First-principles data

Calculations on Ni2TiSn [No. 225] with DFT-PBE yield a magnetic moment of 0.00 μB per formula unit.
Calculations on MnFe4 [No. 69] with DFT (LDA) (remark: other calculations of this phase find no net moment) yield a net magnetic moment of 9.07 μB per formula unit.